{"compound": "K2RbSc3Te6", "space_group": "Cm", "method": "DFT-PBEsol", "remark": "doubtful", "mean electronic relative permittivity": 8.491, "long-wavelength refractive index (mean over directions)": 2.914}
{"compound": "CdP2O6", "space_group": "P-31m", "method": "DFT (LDA)", "mean electronic relative permittivity": 3.554, "long-wavelength refractive index (mean over directions)": 1.885, "birefringence (extraordinary less ordinary index)": -0.034}
{"compound": "ZrLiNaSe3", "space_group": "C2/m", "method": "DFT-PBEsol", "remark": "doubtful", "mean electronic relative permittivity": 8.457, "long-wavelength refractive index (mean over directions)": 2.908}
{"compound": "RhAsTe", "space_group": "P213", "method": "DFT (LDA)", "remark": "doubtful", "mean electronic relative permittivity": 24.36, "long-wavelength refractive index (mean over directions)": 4.936}
{"compound": "SnMgAs2", "space_group": "Pna21", "method": "DFT-PBEsol", "remark": "doubtful", "mean electronic relative permittivity": 11.39, "long-wavelength refractive index (mean over directions)": 3.375}
{"compound": "AuAlS2", "space_group": "I-42d", "method": "DFT-PBEsol", "remark": "doubtful", "mean electronic relative permittivity": 8.156, "long-wavelength refractive index (mean over directions)": 2.856}
{"compound": "ScFr3F6", "space_group": "I4/m", "method": "EV93", "mean electronic relative permittivity": 2.366, "long-wavelength refractive index (mean over directions)": 1.538, "birefringence (extraordinary less ordinary index)": 0.009}
{"compound": "SnPbCd2SeTe3", "space_group": "Pm", "method": "DFT-PBEsol", "remark": "doubtful", "mean electronic relative permittivity": 12.29, "long-wavelength refractive index (mean over directions)": 3.506}
{"compound": "α-PbO2-type SnO2", "method": "DFT (LDA)", "mean electronic relative permittivity": 4.517, "long-wavelength refractive index (mean over directions)": 2.125, "measured": "SnO2 (cassiterite, P42/mnm): refractive index = 1.9968 (at 589 nm); SnO2 (rutile, P42/mnm): electronic permittivity = 3.9"}
{"compound": "TiK2Cl2I4", "space_group": "C2/m", "system": "lattice fixed to that of K2HfCl2I4", "method": "DFT-PBEsol", "remark": "doubtful", "mean electronic relative permittivity": 5.037, "long-wavelength refractive index (mean over directions)": 2.244}
{"compound": "Hf2N2S", "space_group": "I4/mmm", "method": "AK13", "mean electronic relative permittivity": 5.151, "long-wavelength refractive index (mean over directions)": 2.270}
{"compound": "Ba2Ag5BiSe5S", "space_group": "Cm", "method": "DFT-r2SCAN", "mean electronic relative permittivity": 8.608, "long-wavelength refractive index (mean over directions)": 2.934}
{"compound": "CdAgKSe2", "space_group": "P2/c", "method": "DFT-PBEsol", "mean electronic relative permittivity": 5.660, "long-wavelength refractive index (mean over directions)": 2.379}
{"compound": "NaCd2GaSe2S2", "space_group": "Fmm2", "method": "DFT-PBEsol", "mean electronic relative permittivity": 6.019, "long-wavelength refractive index (mean over directions)": 2.453}
{"compound": "Nb3ZrO6", "space_group": "R-3", "method": "r²SCAN+D3(BJ)-ATM", "mean electronic relative permittivity": 6.374, "long-wavelength refractive index (mean over directions)": 2.525}
{"compound": "HfCdF6", "space_group": "Fm-3m", "method": "AM05", "mean electronic relative permittivity": 2.078, "long-wavelength refractive index (mean over directions)": 1.442, "birefringence (extraordinary less ordinary index)": 0.000}
{"compound": "SnGe3S8", "space_group": "P1", "method": "DFT-PBEsol", "mean electronic relative permittivity": 6.363, "long-wavelength refractive index (mean over directions)": 2.522}
{"compound": "HgZn2PbSe2Te2", "space_group": "Cm", "method": "DFT-PBEsol", "remark": "doubtful", "mean electronic relative permittivity": 10.93, "long-wavelength refractive index (mean over directions)": 3.306}
{"compound": "Ag3K3P2", "space_group": "R-3m", "method": "GAM", "mean electronic relative permittivity": 6.541, "long-wavelength refractive index (mean over directions)": 2.558}
{"compound": "HgLiNaSiSe4", "space_group": "I-4", "method": "DFT-r2SCAN", "mean electronic relative permittivity": 5.785, "long-wavelength refractive index (mean over directions)": 2.405}
{"compound": "Ti2Pt2GePb", "space_group": "R3m", "method": "DFT-PBEsol", "remark": "doubtful", "mean electronic relative permittivity": 21.81, "long-wavelength refractive index (mean over directions)": 4.670}
{"compound": "NbTaPbO6", "space_group": "Cm", "method": "DFT-PBEsol", "mean electronic relative permittivity": 5.038, "long-wavelength refractive index (mean over directions)": 2.244}
{"compound": "AuHgRbS2", "space_group": "Cmme", "method": "DFT-PBEsol", "mean electronic relative permittivity": 5.932, "long-wavelength refractive index (mean over directions)": 2.436}
{"compound": "PdSnF6", "space_group": "R-3m", "method": "DFT-PBEsol", "remark": "doubtful", "mean electronic relative permittivity": 4.932, "long-wavelength refractive index (mean over directions)": 2.221}